compound  symmetry  case  method  lattice thermal conductivity [W/(m K)]  isotopically pure lattice thermal conductivity [W/(m K)]  lattice thermal conductivity in 100 nm grains [W/(m K)]  lattice thermal diffusivity [mm²/s]  isochoric heat capacity [MJ/(m³ K)]  heat capacity weighted anharmonic linewidth percent of frequency
La2N2Se  C2/c  at 600 K  r2SCAN  1.6  1.6  1.4  0.83  1.95  4.9
Al(IO3)3  #173  T = 600 K  r2SCAN  1.3  1.3  1.2  0.50  2.66  4.1